Calculated properties

Ba1 Ni1 Pb3 (space group I4mm) was studied in BEEF-vdW, where its volume of the conventional unit cell (Z = 2) equals 299.1 Å³.

Within r2SCAN, As2 Ga1 In3 Sb2 (space group Amm2) is found to have a volume of the conventional unit cell of 484.5 Å³ and a number of formula units Z of 2.

Within r2SCAN, Cs1 F6 Mn1 Tc1 (space group Imma) is found to have a volume of the conventional unit cell (Z = 4) of 609.1 Å³.

Ag1 Cr2 Li3 O8 (space group P-1) was studied in r2SCAN, where its volume of the conventional unit cell (14 atoms) equals 166.9 Å³.

Within r2SCAN, C1 Re2 (space group P63/mmc) is found to have a volume of the conventional unit cell (Z = 2) of 69.07 Å³ and a volume per atom of 11.51 Å³.

Ca1 H1 Mg1 P1 (space group R-3m) was studied in SOGGA11, where its volume of the conventional unit cell (hexagonal axes, 24 atoms) equals 465.5 Å³ and its volume per atom equals 19.40 Å³.

Cu2 O4 Ra1 (space group Cmmm) was studied in r2SCAN+U, where its volume of the conventional unit cell equals 232.3 Å³ and its number of atoms in the cell equals 14.

Within r2SCAN+rVV10, Be3 Te4 Zn1 (space group P-43m) is found to have a volume of the conventional unit cell of 191.2 Å³ and a number of formula units Z of 1.